{"formula": "rhombohedral ordered Sc₀.₅In₀.₅N", "sg": "No. 166", "case": "uniaxial [0001] strain of -4.5%, laterally clamped", "xc": "PBEsol", "lowest optical phonon at the zone centre (negative if imaginary) [cm⁻¹]": 160.0, "mean electronic relative permittivity": 8.926}
{"formula": "tetragonal Al₃P₂Sb", "sg": "No. 119", "xc": "PBEsol", "lowest optical phonon at the zone centre (negative if imaginary) [cm⁻¹]": 77.34}
{"formula": "O3-NaScO₂", "sg": "No. 166", "xc": "PBEsol", "lowest optical phonon at the zone centre (negative if imaginary) [cm⁻¹]": 167.9, "mean lattice thermal conductivity at 300 K [W/(m K)]": 11.48, "lattice thermal conductivity across the c axis at 300 K [W/(m K)]": 14.12, "lattice thermal conductivity along the c axis at 300 K [W/(m K)]": 6.218, "mean lattice thermal conductivity at 300 K with a single isotope of each element [W/(m K)]": 11.49}
{"formula": "HfSiC2", "sg": "P63mc", "case": "+1.5% biaxial strain in the (10-10) plane", "xc": "PBEsol", "lowest optical phonon at the zone centre (negative if imaginary) [cm⁻¹]": 42.99}
{"formula": "rhombohedral NaRhO₂", "sg": "No. 166", "case": "lattice fixed to that of CuRhO₂", "xc": "MACE-MPA-0 (machine-learned potential)", "lowest optical phonon at the zone centre (negative if imaginary) [cm⁻¹]": -188.9}
{"formula": "orthorhombic B₃NP₂", "sg": "No. 44", "xc": "PBEsol", "lowest optical phonon at the zone centre (negative if imaginary) [cm⁻¹]": 286.5}
{"formula": "tetragonal VCd₃", "sg": "No. 139", "xc": "PET-OMat-S (machine-learned potential)", "remark": "doubtful: it relaxed to a cell whose proportions differ from the given one's by over 8%", "lowest optical phonon at the zone centre (negative if imaginary) [cm⁻¹]": 92.52}
{"formula": "elpasolite cesium sodium bismuth chloride", "xc": "PBEsol", "lowest optical phonon at the zone centre (negative if imaginary) [cm⁻¹]": -30.89}